First-principles data

compound  symmetry  theory  remark  exothermicity of the reaction with Mg(s) [eV per Mg atom]
Sc₂NbWC₃H  R3m  r2SCAN  the crystal is unstable  0.01